Simulation summary

Calculations on SiBiSe3 [P-31m] with r²SCAN+D3(BJ) yield a conventional cell volume (Z = 2) of 274.8 Å³.
Calculations on BeHg4S5 [I-4] with HSE06 yield a conventional cell volume of 459.5 Å³ and a number of formula units Z of 2.
With MACE-MPA-0 (machine-learned potential), we obtain for Cu3Ir [Pmm2] a conventional cell volume of 50.94 Å³ and a number of atoms in the cell of 4.
Calculations on KLaTe2 [R3m] with PET-MAD-S 1.6 (machine-learned potential) yield a conventional cell volume (hexagonal axes) of 475.5 Å³ and a number of atoms in the cell of 12.
Calculations on CaAgGe2 [Pnma] with GGA-PBEsol yield a conventional cell volume (Z = 4) of 330.8 Å³.
Calculations on HgMgSi2N4 [I-4] with r²SCAN yield a conventional cell volume of 181.8 Å³ and a number of formula units Z of 2.
With r²SCAN, we obtain for BiCoS2 [C2/m] a conventional cell volume of 158.5 Å³, a number of atoms in the cell of 8 and a volume per atom of 19.81 Å³.
Calculations on åkermanite-type CuSr2Si2O7 with r²SCAN0 yield a conventional cell volume of 328.9 Å³, a number of formula units Z of 2 and a volume per atom of 13.71 Å³.
Calculations on CuCeGe [P6_3/mmc] with GGA-PBEsol yield a conventional cell volume (6 atoms) of 117.8 Å³.
Calculations on WCuN2 [P6_3/mmc] with r²SCAN yield a conventional cell volume (Z = 2) of 90.72 Å³.
With LDA, we obtain for Al [Fm-3m] a conventional cell volume of 63.54 Å³ and a number of atoms in the cell of 4.
With GGA-PBE, we obtain for Mo3IrCuAl3 [P3m1] a conventional cell volume of 127.6 Å³ and a number of formula units Z of 1.